Compound	Symmetry	Method	Plasma frequency [eV]	Rms Fermi velocity [×10⁵ m/s]	Resistivity times mean free path [×10⁻¹⁶ Ω m²]	Lowest plasma frequency [eV]	Highest plasma frequency [eV]	Resistivity times mean free path along best axis [×10⁻¹⁶ Ω m²]
Ca1 In4 Ru2 Y1	No. 38	r2SCAN	3.09	4.38	23.7	2.60	3.69	17.2
Al1 Ga15 Mg4	No. 123	r2SCAN	8.74	12.4	8.42	8.08	9.05	7.79
Pd6 Pt1 Zn2	No. 136	r2SCAN	3.36	2.64	14.8	2.64	3.67	13.1
Cd2 Ga1 Mg6	No. 189	r2SCAN	5.44	8.14	14.5	5.01	6.21	12.4
Au1 Ca3 In3 Si2	No. 189	r2SCAN	2.65	6.45	46.0	2.57	2.69	45.0
Al1 Pt2 Sr1	No. 166	r2SCAN	4.25	5.77	16.9	3.38	5.60	10.3
MgHfTa	Cmme	r2SCAN	4.37	4.10	11.6	2.48	5.45	7.36
alpha-ThSi2-type AmSi₂	-	r2SCAN	2.29	3.77	38.2	1.98	2.43	33.7